DFT results

ordered RhSn$_{0.5}$Ge$_{0.5}$ (Pmmn, orthorhombic) by r2SCAN → optical absorption per unit volume of a small spherical particle in water between 400 and 700 nm 17 μm²/μm³, optical absorption per unit volume of a small spherical particle in water between 700 and 1350 nm 5.7 μm²/μm³
TiPd$_5$Si (P4/mmm, tetragonal) by PET-OMat-S (machine-learned potential) → G$_{Hill}$ 72.00 GPa, Hill Young's modulus E$_H$ 189.4 GPa, elastic constant C$_{11}$ 238.0 GPa, elastic constant C$_{12}$ 140.0 GPa, elastic constant C$_{13}$ 129.4 GPa, elastic constant C$_{33}$ 262.0 GPa
Np2H2IBr3 (P3m1) by r²SCAN+rVV10 → energy above the convex hull 0.0 meV per atom, cohesion energy 4.02 eV atom⁻¹, volumetric mass density 7.04 g/cm^3, SOC-corrected formation energy -1.411 eV atom⁻¹
TaW$_2$ (P$\bar{3}$m1, trigonal) by r2SCAN → average Bader volume per Ta atom 14.5 Å³, average Bader volume per W atom 17.4 Å³
La1.5Y0.5BiO2 (I4/mmm), random alloy by HSE06 → calculated band gap 0.27 eV
Ba$_3$Sb$_2$O (Pbam, orthorhombic), holes by r²SCAN + SOC (remark: The undoped crystal's own electrons and holes change the coefficient by 10 μV/K or more up to 10¹⁸ per cm³ at 600 K and up to 10¹⁹ at 900 K, and the second set's often at heavier doping and lower temperature too. Those values, of which some even have their sign reversed, hang on the gap, and on giving electrons and holes the same relaxation time. r2SCAN usually makes a gap too narrow. HSE06 gives these bands a gap of 0.90 eV) → 900 K Seebeck coefficient when doped to 1e+19 carriers per cubic centimeter 231 μV K⁻¹, 900 K Seebeck coefficient when doped to 1e+20 carriers per cubic centimeter 296 μV K⁻¹, 900 K Seebeck coefficient when doped to 1e+21 carriers per cubic centimeter 122 μV K⁻¹
ordered Hf$_{1.5}$Zr$_{0.5}$Mn (P4/mmm, tetragonal) by r2SCAN → average spin moment per Mn atom including induced moments 3.14 μ_B
Sr$_2$MnSnO$_6$ (Fm$\bar{3}$m, cubic) by r²SCAN+U → Mn spin moment magnitude (with SOC) 2.57 μ_B
β-Li$_3$PO$_4$ (Pmn2$_1$, orthorhombic), Na$_\text{Li}$ center, 2a site (0, 0.16, 0), most favorable growth conditions for the defect by r²SCAN with HSE06 band edges → defect formation energy at the valence band maximum (q = 0) 0.27 eV
Sc$_4$Ru$_3$Ir (I4/mmm, tetragonal) by r2SCAN → DOS at the Fermi level (SOC included) 0.57 per eV per atom, cohesive energy E$_c$ including the spin-orbit interaction 5.81 eV atom⁻¹
LaAlGe (I41md) by r²SCAN+rVV10 → work of adhesion W$_{ad}$ on MgO(001) (r2SCAN+rVV10) 1.17 J m-2
half-Heusler YNiBi, n-type conduction by HSE06 + SOC → 600 K Seebeck coefficient when doped to 1e+18 carriers per cubic centimeter -9 μV K⁻¹, 600 K Seebeck coefficient when doped to 1e+19 carriers per cubic centimeter -99 μV K⁻¹, 600 K Seebeck coefficient when doped to 1e+20 carriers per cubic centimeter -246 μV K⁻¹, 600 K Seebeck coefficient when doped to 1e+21 carriers per cubic centimeter -90 μV K⁻¹
SrIn$_3$Bi$_2$ (C2/m, monoclinic) by r²SCAN+rVV10 → calculated E$_{gap}$ with SO coupling 0.00 eV
Ba8Mg2Ag (C2/m) by r2SCAN → normalized volume derivative of the magnetic moment, (V/M)(dM/dV) 0.71, B 11.8 GPa
Mg2ScNbO6 (R3) by r2SCAN → E$_f$ -3.19 eV atom⁻¹
Fr$_5$HCl$_4$ (Immm, orthorhombic) by r²SCAN+rVV10 → cell volume per atom 42.2 Å3/atom
CrSbS$_3$ (Pnma, orthorhombic), T = 300 K by r²SCAN+rVV10 → 3rd-order/2nd-order force ratio in percent for thermal displacements with classical statistics 17, 100 × τ$_{4ph}$⁻¹/τ$_{total}$⁻¹ for heat-carrying modes 10, percentage of κ$_{lat}$ carried by phonon coherences 5
MnCr4Ir4 (Imm2) by MACE-MPA-0 (machine-learned potential) (remark: not the ground state) → B$_0$ 179 GPa
KLiMgSiS$_4$ (I$\bar{4}$, tetragonal) by r²SCAN+rVV10 → B$_0$ 39 GPa
Y$_2$Si (C2/m, monoclinic) by r2SCAN → B$_0$ 62 GPa
Cs$_4$InCl$_5$ (I4, tetragonal) by r²SCAN+rVV10 → principal EFG component V$_{zz}$ at the Cs site -3.67 ×10²¹ V/m², Cs-site field-gradient asymmetry parameter 0.80, Cs quadrupolar coupling magnitude 0.304 MHz, highest NQR transition frequency for Cs 0.061 MHz, principal EFG component V$_{zz}$ at the In site -12.3 ×10²¹ V/m², In-site field-gradient asymmetry parameter 0.00
SiO$_2$ (Cc, monoclinic), holes by r²SCAN + SOC → maximum PF/τ at 300 K 20 ×10¹⁰ W/(m K² s), maximum PF/τ at 600 K 31 ×10¹⁰ W/(m K² s), maximum PF/τ at 900 K 33 ×10¹⁰ W/(m K² s)
Rb$_2$AgBr$_3$Cl (Amm2, orthorhombic) by r²SCAN+rVV10 → splitting between the top valence band and the next same-spin band 0.86 eV
ErSF (P4/nmm, tetragonal), (100) surface, slab thickness = 3.7 Å by r2SCAN (remark: not the ground state) → conduction band minimum below the vacuum level 5.24 eV
MgWO$_4$ (C2/c, monoclinic), free-standing 2D crystal, N = 2 layers by HSE06+D3 → cleaving energy 0.32 J m-2
příbramite (CuSbSe$_2$) (Pnma, orthorhombic), Mg$_\text{Cu}$ center by r²SCAN+rVV10 with HSE06 band edges → donor level (+1/0) above E$_v$ 1.20 eV, donor level (+1/0) below E$_c$ 0.01 eV
YSbSe$_3$ (P2$_1$/m, monoclinic), Vac$_\text{Y}$ center, under the most favorable growth conditions for the defect by r²SCAN+rVV10 with HSE06 band edges (remark: further charges may be stable) → defect formation energy at the valence band maximum (q = +1) 1.63 eV, defect formation energy at the valence band maximum (q = -1) 2.35 eV, defect formation energy at the valence band maximum (q = -3) 2.53 eV
K$_2$CeMgS$_4$ (P2/m, monoclinic) by r²SCAN + SOC → bandgap (r2SCAN, SOC included) 1.21 eV
hexagonal tantalum disulfide (0001) deposited on tetragonal Si$_3$Ge(110) [diamond structure (100)] by r²SCAN+rVV10 with HSE06 band edges (remark: this method failed a lab check: a barrier's change between two metals on one substrate) → n-type SBH 0.13 eV, p-type SBH 0.69 eV
osmium diboride in contact with c-BN(001) by r²SCAN with HSE06 band edges (remark: this method failed its lab check) → n-type SBH 2.53 eV, p-type SBH 3.26 eV
Rb2ScInI4Br2 (P-1) by r2SCAN → orientationally averaged electronic relative permittivity ε$_r$,∞ 4.002, orientationally averaged refractive index in the long-wavelength limit 2.001
AgCo$_4$ (I4/m, tetragonal), -1.5% biaxial strain parallel to (001) by EAM (force field) → energy relative to the unstrained structure 1.716 meV per atom, avg. in-plane stress (+ = tension) -1.532 GPa